Simulation summary

## orthorhombic Cl5CsPuRb2 (Immm, #71)
r²SCAN+rVV10 results
energy above the hull (EAH): 65 meV/atom
atomization energy per atom: 3.67 eV per atom
density of states at the Fermi energy: 0.14 per eV per atom
γ_band: 3.06 mJ/(mol K²)
ρ_calc: 3.69 g/cm3
formation enthalpy with spin-orbit coupling: -2.216 eV per atom